Calculated properties

Formula & Space group & System & Theory & Remark & Result \\
\hline
HfSnS3Se & No. 6 & - & rVV10 & - & lowest Γ-point phonon frequency excluding acoustic modes (imaginary reported as negative) 37.55 cm^-1 \\
Li2LaGaO4 & I-42m & on the lattice of Li2LaAlO4 & GAM & - & lowest Γ-point phonon frequency excluding acoustic modes (imaginary reported as negative) 146.1 cm^-1; one-third of the trace of the high-frequency dielectric tensor 3.948; isotropically averaged refractive index n(λ → ∞) 1.987; double refraction (ne − no) -0.001 \\
In3GaP3As & No. 38 & under biaxial strain of +2% in the (001) plane & PBEsol & - & lowest Γ-point phonon frequency excluding acoustic modes (imaginary reported as negative) 50.71 cm^-1 \\
CsKH2S2 & Pm & - & PBEsol & - & lowest Γ-point phonon frequency excluding acoustic modes (imaginary reported as negative) 27.57 cm^-1; one-third of the trace of the high-frequency dielectric tensor 2.972; isotropically averaged refractive index n(λ → ∞) 1.724 \\
RbMgSbI6 & No. 149 & 6 GPa & PET-OMAD-S (machine-learned potential) & - & lowest Γ-point phonon frequency excluding acoustic modes (imaginary reported as negative) -38.10 cm^-1 \\
TaTe4 & No. 124 & [110]–[001] shear strain: +2.25% & PBEsol & - & lowest Γ-point phonon frequency excluding acoustic modes (imaginary reported as negative) 47.29 cm^-1 \\
SrMgAu2Si2 & P-3m1 & - & r²SCAN & - & lowest Γ-point phonon frequency excluding acoustic modes (imaginary reported as negative) 57.74 cm^-1 \\
SnNbGe2 & No. 26 & - & r²SCAN & - & lowest Γ-point phonon frequency excluding acoustic modes (imaginary reported as negative) 64.12 cm^-1 \\
Sr4NiAu & No. 123 & - & PBEsol & - & lowest Γ-point phonon frequency excluding acoustic modes (imaginary reported as negative) 26.86 cm^-1 \\
Al3Co4Si4 & No. 217 & - & MACE-MPA-0 (machine-learned potential) & - & lowest Γ-point phonon frequency excluding acoustic modes (imaginary reported as negative) -105.7 cm^-1 \\
Na2NbVS4 & No. 187 & - & PBEsol & - & lowest Γ-point phonon frequency excluding acoustic modes (imaginary reported as negative) 57.74 cm^-1 \\
TaRh2B4 & No. 71 & - & SevenNet-0 (machine-learned potential) & doubtful: it relaxed to a cell whose proportions differ from the given one's by over 8% & lowest Γ-point phonon frequency excluding acoustic modes (imaginary reported as negative) -156.5 cm^-1 \\